Computed values

vdW-DF-C09 run on Ta3W (Immm) finished: cell volume (Z = 2) = 137.4 Å³, volume per atom = 17.18 Å³
MACE-MPA-0 (machine-learned potential) run on GeSiO4 (P312) finished: cell volume = 206.6 Å³, number of formula units Z = 2
PET-OMat-S (machine-learned potential) run on monoclinic InGa5As3Sb3 (#8) finished: cell volume (Z = 2) = 668.6 Å³
PBEsol run on rhombohedral LiSbS3 (#161) finished: cell volume (hexagonal axes, Z = 6) = 593.0 Å³
PBEsol run on orthorhombic InGa3AsBi3 (#38) finished: cell volume (Z = 2) = 492.5 Å³
PBEsol run on tetragonal Au2Cu2InSb (#107) finished: cell volume (Z = 2) = 212.9 Å³
optB88-vdW run on o-hafnium oxide (#29) finished: cell volume (12 atoms) = 135.4 Å³
PET-MAD-S 1.6 (machine-learned potential) run on cubic FrK2As (#225) finished: cell volume = 584.3 Å³, number of atoms in the cell = 16
MS0 run on CaMgIn2 (Fm-3m) finished: cell volume = 405.0 Å³, number of atoms in the cell = 16
PET-OMAD-S (machine-learned potential) run on orthorhombic Sc2SnN (#71) (remark: doubtful: it relaxed to a cell whose proportions differ from the given one's by over 8%) finished: cell volume = 149.6 Å³, number of formula units Z = 2, volume per atom = 18.70 Å³
HSE06 run on tetragonal ZnIn2ZrN4 (#82) finished: cell volume (16 atoms) = 233.1 Å³
PET-MAD-S 1.6 (machine-learned potential) run on rhombohedral In4AlSb5 (#160) finished: cell volume (hexagonal axes, 30 atoms) = 1015 Å³